First-principles data

Calculations on EuB2O4 (Aea2) with DFT-r2SCAN yield a density of 4.62 g/cm^3, a decomposition energy (negative if stable) of 7 meV per atom and a cohesion energy of 6.57 eV atom⁻¹. As measured, EuB2O4 (Pbcn) has a density of 4.61 g/cm³.
Calculations on SnWO4 (Cc) with DFT-r2SCAN yield a density of 6.33 g/cm^3 and a cohesion energy of 5.74 eV atom⁻¹.
With r²SCAN+rVV10, we obtain for ordered MnI1.5Br0.5 (P3m1, no. 156) a density of 4.98 g/cm^3, a decomposition energy (negative if stable) of 13 meV per atom and a cohesion energy of 3.03 eV atom⁻¹.
Calculations on IrScLi3O6 (C2, no. 5) with DFT-r2SCAN yield a density of 5.37 g/cm^3, a decomposition energy (negative if stable) of 71 meV per atom and a cohesion energy of 5.02 eV atom⁻¹.